Simulation summary

According to r2SCAN+DMFT at 600 K with a fixed double counting, paramagnetic, CoPd5Sb3 [Amm2] (double counting: fixed, bands: r2scan, kelvin: 600) has a computed paramagnetic-phase band gap from dynamical mean-field theory of 0.0 eV, a m*/m_band (DMFT) of 1.10, a max. long-lived local moment mz (DMFT, PM phase) of 0.10 μB and a largest equal-time local moment along one axis in DMFT of 1.36 μB.
At the r2SCAN+DMFT at 600 K with a fixed double counting, paramagnetic level, FeNiAs [P4/nmm] (double counting: fixed, bands: r2scan, kelvin: 600) shows a computed paramagnetic-phase band gap from dynamical mean-field theory of 0.0 eV, a max. long-lived local moment mz (DMFT, PM phase) of 1.70 μB and a largest equal-time local moment along one axis in DMFT of 2.29 μB.
According to r2SCAN+DMFT at 600 K with a fixed double counting, paramagnetic, Ni3Ge2 [R-3m] has a computed paramagnetic-phase band gap from dynamical mean-field theory of 0.0 eV, a m*/m_band (DMFT) of 1.29, a Sommerfeld coefficient γ per formula unit from DMFT of 8.9 mJ/(mol K²), a largest equal-time local moment along one axis in DMFT of 0.99 μB and a max. long-lived local moment mz (DMFT, PM phase) of 0.06 μB.
According to r2SCAN+DMFT at 600 K with a fixed double counting, paramagnetic, Al2CoCr [P4/mmm] (double counting: fixed, bands: r2scan, kelvin: 600) has a computed paramagnetic-phase band gap from dynamical mean-field theory of 0.0 eV, a max. long-lived local moment mz (DMFT, PM phase) of 2.32 μB and a largest equal-time local moment along one axis in DMFT of 2.90 μB.
At the r2SCAN+DMFT at 600 K with a fixed double counting, paramagnetic level, FeRuSc2 [Fm-3m] (double counting: fixed, bands: r2scan, kelvin: 600) shows a computed paramagnetic-phase band gap from dynamical mean-field theory of 0.0 eV, a max. long-lived local moment mz (DMFT, PM phase) of 0.88 μB and a largest equal-time local moment along one axis in DMFT of 1.81 μB.
According to PBEsol+DMFT at 600 K with a fixed double counting, paramagnetic, Al3CuMn2 [P4/mmm] (double counting: fixed, bands: pbesol, kelvin: 600) has a computed paramagnetic-phase band gap from dynamical mean-field theory of 0.0 eV, a max. long-lived local moment mz (DMFT, PM phase) of 2.56 μB and a largest equal-time local moment along one axis in DMFT of 2.96 μB.
According to PBEsol+DMFT at 600 K with a fixed double counting, paramagnetic, TaNb7Mn16Sn8 [Fm-3m] (double counting: fixed, bands: pbesol, kelvin: 600) has a computed paramagnetic-phase band gap from dynamical mean-field theory of 0.0 eV, a max. long-lived local moment mz (DMFT, PM phase) of 2.17 μB and a largest equal-time local moment along one axis in DMFT of 2.81 μB.
According to r2SCAN+DMFT at 600 K with a fixed double counting, paramagnetic, C3Lu2MnV [Cm] (double counting: fixed, bands: r2scan, kelvin: 600) has a computed paramagnetic-phase band gap from dynamical mean-field theory of 0.0 eV, a m*/m_band (DMFT) of 1.50, a Sommerfeld coefficient γ per formula unit from DMFT of 12.2 mJ/(mol K²), a max. long-lived local moment mz (DMFT, PM phase) of 0.42 μB and a largest equal-time local moment along one axis in DMFT of 1.92 μB.